In the lab, unstrained AuAl2 (Fm-3m) shows a band gap of 0 eV (a metal, no gap). purple plague (AuAl2) (+1% (111) biaxial strain) was studied in HSEsol, where its calculated electronic band gap equals 0.00 eV. Within HSE06, EuF3 (P-3m1, #164) is found to have a calculated electronic band gap of 4.94 eV. Within HSE06, C8H12N12 (P21/c) is found to have a calculated electronic band gap of 3.24 eV. Within HSE06, NaCa2AtO6 (P21/c, #14) is found to have a calculated electronic band gap of 3.14 eV. Within HSE03, Co2Ag3Al3(0 1 0) surface (Cm, #8) (film thickness 7.2 Å) is found to have a calculated electronic band gap of 0.00 eV. Fr2NaInBr6 (Fm-3m, #225) was studied in r²SCAN+rVV10, where its calculated electronic band gap equals 2.45 eV. Within MS0, PtNbSe4 (P2/m, #10) (at the lattice parameters of ZrNbSe4) is found to have a calculated electronic band gap of 0.00 eV. Ba5OSe4 (I4, #79) was studied in HSE06, where its calculated electronic band gap equals 2.92 eV.